Calculated properties

Measurements on unstrained SrO (Fm-3m) find an electronic permittivity of 3.31 (square of refractive index) and a refractive index of 1.87 (average index). We ran r2SCAN+D3(BJ)-ATM on rock-salt strontia in Fm-3m, no. 225 (+1.6% biaxial strain in (001), no Poisson relaxation) and found that its lowest optical phonon at the zone centre (negative if imaginary) is 187.2 cm⁻¹, its mean electronic relative permittivity is 3.506, its long-wavelength refractive index (mean over directions) is 1.872 and its birefringence (extraordinary less ordinary index) is 0.003.
We ran r2SCAN+rVV10 on KNdGeS<sub>4</sub> in P2<sub>1</sub>, no. 4 (at a temperature of 300 K) and found that its median speed (heat carriers along the best direction) is 1.7 km/s and its median lifetime (heat carriers along the best direction) is 7.2 ps.
We ran r2SCAN+rVV10 with HSE06 band edges on P on S's site in Bi2AsS2 in C2/m (site 4i at 0.47 0 0.76, in the growth that favours it most) and found that its formation energy with Fermi level at valence band top (charge 0) is 0.91 eV and its formation energy with Fermi level at valence band top (charge -1) is 0.92 eV.
When La<sub>2</sub>MgVO<sub>6</sub> in P2<sub>1</sub>/c, no. 14 is calculated with r2SCAN+U, the Neel temperature is 3.6 K, the mean field temperature is 9.1 K, the Curie Weiss temperature is -8.2 K, the magnon bandwidth is 4.9 meV and the fastest magnon speed is 3.3 km/s.